triclinic CuBrCl₃ (P-1, triclinic) was studied in r²SCAN+rVV10, where its solar absorptivity of the opaque material equals 73 %, its light transmittance τv of a 10 nm layer equals 73 %, its spectral width of the indefinite-permittivity range equals 0.79 eV and its interband ε2 averaged over 800–2500 nm equals 12. Within r²SCAN+rVV10, orthorhombic RbHgTe (Imm2, orthorhombic) is found to have a solar absorptivity of the opaque material of 70 %, a light transmittance τv of a 10 nm layer of 55 %, a spectral width of the indefinite-permittivity range of 0.00 eV and an interband ε2 averaged over 800–2500 nm of 6.1.